First-principles data

Crystal & Symmetry & Case & Theory & Result \\
\hline
PbAlLaGe & #156 & - & SevenNet-0 (machine-learned potential) & average volume per atom 27.2 Å^3/atom \\
Ga$_{6}$Mn$_{2}$Hf$_{3}$ & #59 & - & r²SCAN & modulus of rigidity 74 GPa; Young modulus 182 GPa \\
Ga$_{2}$Ir$_{3}$Ca & #191 & - & r²SCAN & worst-axis resistivity scaling figure of merit ρ$_{0}$ × λ 16.8 ×10⁻¹⁶ Ω m² \\
Zn$_{6}$RhNiBa$_{2}$ & #166 & - & r²SCAN & principal component of the electric field gradient at the barium site -2.50 ×10²¹ V/m²; EFG asymmetry (Ba) 0.03; magnitude of C$_{Q}$(Ba) 14.3 MHz; highest zero-field quadrupole resonance frequency of the Ba nuclei 7.13 MHz; principal component of the electric field gradient at the nickel site 3.99 ×10²¹ V/m²; EFG asymmetry (Ni) 0.01 \\
BaAt$_{2}$O$_{7}$H$_{2}$ & #15 & - & r²SCAN & number of 5p electrons per barium atom in filled states 5.9; barium 5p band centre (filled states only, valence band top at zero) -9.59 eV; number of 6p electrons per astatine atom in filled states 2.1; astatine 6p band centre (filled states only, valence band top at zero) -4.23 eV; number of 2p electrons per oxygen atom in filled states 5.0; oxygen 2p band centre (filled states only, valence band top at zero) -1.75 eV \\
BaSiO$_{3}$ & #166 & - & r²SCAN & Fröhlich α for holes 4.5; Fröhlich α for electrons 2.1 \\
NaLiS & P4/nmm & - & r²SCAN & ΔE$_{f}$ -1.40 eV/atom \\
VRbSbI$_{6}$ & #149 & - & r2SCAN+U+rVV10 & valence-band hole effective mass within the ab plane 8.8 mₑ; hole effective mass along the c axis 5.0 mₑ \\
V$_{2}$HfF$_{8}$ & #12 & at 600 K & r2SCAN+U & κ$_{ph}$ 2.5 W/m·K; isotope-pure lattice thermal conductivity (LTC) 2.5 W/m·K; phonon thermal conductivity κ$_{ph}$ in grains of size 100 nm 2.2 W/m·K; phonon thermal diffusivity D$_{ph}$ 0.84 mm²/s; ρc_v 2.99 MJ/(m³ K); heat-capacity-weighted anharmonic phonon linewidth as a percentage of frequency 6.8 \\
GeS & #129 & (103) surface, S termination above Ge and S & r2SCAN+rVV10 & offset of the empty surface band minimum below the bulk CBM 0.14 eV; mean in-plane tensile surface stress 1.1 N/m \\
HfTaRu2 & Fm-3m & - & r²SCAN & colour parameter L* 75; a* coordinate in CIELAB color space -2; CIELAB b* -4; C* 4 \\
SrCuSn2Se4 & Cmcm & - & r2SCAN+rVV10 & 450 nm reflectance 44 %; 550 nm reflectance 38 %; 633 nm reflectance 32 %; 650 nm reflectance 31 % \\